Computed values

HSE06+D3 predicts that BeTe (beryllium telluride) in #194 has a cell volume V (4 atoms) of 71.88 Å³ and a volume per atom of 17.97 Å³.
HSE06 gives CoNi3In4 in Im-3m a unit-cell volume of 246.6 Å³ and a number of atoms in the cell of 16.
HSE06+D3 gives KNa₃H₄ in #221 a cell volume of 120.6 Å³, a number of formula units Z of 1 and a volume per atom of 15.08 Å³.
r²SCAN predicts that LiCu3UO8 in P3m1 has a unit cell volume (Z = 1) of 138.8 Å³.